Computed values

a HfW2(110)/GaP(110) stack was studied in r2SCAN+rVV10 (remark: this method failed a lab check: work of separation), where its work per unit area to separate the interface into two free surfaces equals 3.71 J/m².
a Te(10-10)/PdSe(100) stack was studied in r2SCAN+rVV10, where its work per unit area to separate the interface into two free surfaces equals 0.66 J/m², its closest atomic contact across the interface equals 2.59 Å and its interface dipole equals -0.81 eV.
a CdZnTe2(100) [zincblende (110)]/SiC(110) (F-43m) stack was studied in r2SCAN+rVV10, where its work per unit area to separate the interface into two free surfaces equals 1.16 J/m², its closest atomic contact across the interface equals 2.05 Å and its interface dipole equals -0.37 eV.
a Bi2O2Te(101)/trigonal La2O3(0001) stack, fit 2 was studied in r2SCAN+rVV10, where its work per unit area to separate the interface into two free surfaces equals 0.567 J/m², its closest atomic contact across the interface equals 2.12 Å and its interface dipole equals -0.534 eV.